HoVO4 in I4_1/amd, tetragonal by r2SCAN => electron eff. mass (ab plane) 1.4 m_e, effective mass of electrons along the crystallographic c axis 1.0 m_e
Ca2BiFeO6 in C2/m, monoclinic by r2SCAN+U => me* at 4° from the (100) plane normal 0.66 m_e, effective electron mass in the b direction 0.77 m_e, electron effective mass at 4° from the c axis 0.83 m_e
Sr2HgNpO6 in C2/m, monoclinic by r2SCAN => effective electron mass in the b direction 1.3 m_e, electron effective mass at 2° from the c axis 1.3 m_e, me* at 2° from the (100) plane normal 6.0 m_e
In2BrCl in Amm2, orthorhombic by r2SCAN+rVV10 => electron effective mass me* along the a direction 0.16 m_e, effective electron mass in the b direction 0.33 m_e, effective mass of electrons along the crystallographic c axis 0.39 m_e
LiBaSb in P6_3/mmc, hexagonal by r2SCAN+rVV10 => electron eff. mass (ab plane) 0.32 m_e, effective mass of electrons along the crystallographic c axis 0.84 m_e
C13H13CuN3O3 in P2_1, monoclinic by r2SCAN+rVV10 => electron effective mass me* along the a direction 1.8 m_e, effective electron mass in the b direction 5.2 m_e
LuInBr6 in C2, monoclinic by r2SCAN+rVV10 => me* at 18° from the (100) plane normal 0.67 m_e, effective electron mass in the b direction 0.79 m_e, electron effective mass at 18° from the c axis 1.7 m_e
Na4Ac3PuS8 in R-3m, rhombohedral by r2SCAN+rVV10 => electron eff. mass (ab plane) 7.5 m_e
Hf2TeS6 in C2/m, monoclinic by r2SCAN+rVV10 => effective electron mass in the b direction 0.27 m_e, effective mass of electrons along the crystallographic c axis 0.69 m_e
InVBr2F in P4/mmm, tetragonal by r2SCAN+U => electron eff. mass (ab plane) 0.32 m_e, effective mass of electrons along the crystallographic c axis 0.17 m_e
ZnGe2F6 in C2/c, monoclinic by r2SCAN => conduction-band effective mass at 20° from the normal to the (001) plane 1.3 m_e, effective electron mass in the b direction 2.2 m_e, electron effective mass at 20° from the a axis 5.2 m_e
CsZn2(BO3)Cl2 in R32, rhombohedral by r2SCAN => electron eff. mass (ab plane) 0.48 m_e, effective mass of electrons along the crystallographic c axis 0.54 m_e
Y2Zr2O7 in P2_1, monoclinic by r2SCAN => effective electron mass in the b direction 2.3 m_e, electron effective mass me* along the a direction 3.9 m_e, me* (⊥ ab) 28 m_e
Ba2P7I in P2_1/m, monoclinic by r2SCAN+rVV10 => effective electron mass in the b direction 0.63 m_e, electron effective mass at 11° from the c axis 1.0 m_e, me* at 11° from the (100) plane normal 1.4 m_e
Li3Mn2Cl7 in Cmc2_1, orthorhombic by r2SCAN+U => effective electron mass in the b direction 2.5 m_e, effective mass of electrons along the crystallographic c axis 2.8 m_e, electron effective mass me* along the a direction 25 m_e
CsHgScSe3 in Cmcm by r2SCAN+rVV10 => electron effective mass me* along the a direction 0.47 m_e, effective mass of electrons along the crystallographic c axis 2.4 m_e, effective electron mass in the b direction 3.0 m_e
Na3LaP2 in P-3m1, trigonal by r2SCAN => electron eff. mass (ab plane) 0.53 m_e, effective mass of electrons along the crystallographic c axis 8.6 m_e
KYP2Se6 in P2_12_12_1, orthorhombic by r2SCAN+rVV10 => electron effective mass me* along the a direction 0.86 m_e, effective electron mass in the b direction 1.5 m_e, effective mass of electrons along the crystallographic c axis 1.7 m_e
K2CuBr2Cl2 in Cmmm, orthorhombic by r2SCAN+rVV10 => electron effective mass me* along the a direction 2.2 m_e, effective electron mass in the b direction 5.8 m_e
Ba6Zn6ZrS14 in I4/mcm, tetragonal by r2SCAN+rVV10 => electron eff. mass (ab plane) 3.8 m_e, effective mass of electrons along the crystallographic c axis 0.72 m_e
Rb3MnSc2S6 in C2/m, monoclinic by r2SCAN => me* at 9° from the (100) plane normal 14 m_e, effective electron mass in the b direction 21 m_e, electron effective mass at 9° from the c axis 33 m_e
B3N3H3Br3 in Pnma by r2SCAN+rVV10 => effective mass of electrons along the crystallographic c axis 0.85 m_e, electron effective mass me* along the a direction 1.5 m_e, effective electron mass in the b direction 32 m_e
La3AcO4Cl4 in Pmm2, orthorhombic by r2SCAN => electron effective mass me* along the a direction 0.68 m_e, effective electron mass in the b direction 0.68 m_e, effective mass of electrons along the crystallographic c axis 1.2 m_e
TlNiRhCl6 in P312 by r2SCAN+U+rVV10 => electron eff. mass (ab plane) 3.1 m_e, effective mass of electrons along the crystallographic c axis 1.6 m_e
Cs3Pu(PO4)2 in C2/m, monoclinic by r2SCAN => effective electron mass in the b direction 7.6 m_e
FePCl8 in Pbcm, orthorhombic by r2SCAN+U+rVV10 => electron effective mass me* along the a direction 15 m_e
Sr6Sb2O11 in P1, triclinic by r2SCAN => me* (5° from [1−10]) 0.45 m_e, me* (7° from [110]) 0.49 m_e, conduction-band effective mass at 4° from the normal to the (001) plane 0.57 m_e
Rb2AgSb in Cmcm, orthorhombic by r2SCAN+rVV10 => effective mass of electrons along the crystallographic c axis 0.25 m_e, electron effective mass me* along the a direction 0.62 m_e, effective electron mass in the b direction 0.87 m_e
delafossite AgAlO2 in R-3m by r2SCAN => electron eff. mass (ab plane) 1.1 m_e, effective mass of electrons along the crystallographic c axis 0.27 m_e
Rb4OIBr in Cmcm, orthorhombic by r2SCAN+rVV10 => electron effective mass me* along the a direction 0.37 m_e, effective mass of electrons along the crystallographic c axis 0.37 m_e, effective electron mass in the b direction 0.43 m_e
BaBiNbO6 in P-31c, trigonal by r2SCAN => electron eff. mass (ab plane) 0.47 m_e, effective mass of electrons along the crystallographic c axis 19 m_e
C16H8F3NS3 in P-1 by r2SCAN+rVV10 => me* (27° from [101]) 2.4 m_e, me* (28° from [10−1]) 4.1 m_e